MoRu$_2$Zn [Fm-3m]; DFT (r2SCAN); 4d orbital population per Mo atom (occupied states): 5.1; DOS-weighted average of E − E$_F$ over occupied Mo 4d states: -3.71 eV; 4d orbital population per Ru atom (occupied states): 7.4; DOS-weighted average of E − E$_F$ over occupied Ru 4d states: -2.93 eV; 3d orbital population per Zn atom (occupied states): 9.9; DOS-weighted average of E − E$_F$ over occupied Zn 3d states: -7.40 eV
Zr$_2$ON$_2$ [P1]; DFT (r2SCAN); 4d orbital population per Zr atom (occupied states): 1.9; occupied Zr 4d band center relative to the valence band maximum: -3.25 eV; 2p orbital population per O atom (occupied states): 5.0; occupied O 2p band center relative to the valence band maximum: -3.97 eV; 2p orbital population per N atom (occupied states): 4.2; occupied N 2p band center relative to the valence band maximum: -2.17 eV
AgHfTeO$_6$ [C2/c]; DFT (r2SCAN); 5p orbital population per Te atom (occupied states): 1.2; occupied Te 5p band center relative to the valence band maximum: -5.76 eV; 2p orbital population per O atom (occupied states): 5.0; occupied O 2p band center relative to the valence band maximum: -2.84 eV
Ag2CuGaSe4 [I-4]; DFT (r2SCAN); 4p orbital population per Ga atom (occupied states): 1.7; 4p orbital population per Se atom (occupied states): 4.6; DOS-weighted average of E − E$_F$ over occupied Se 4p states: -2.87 eV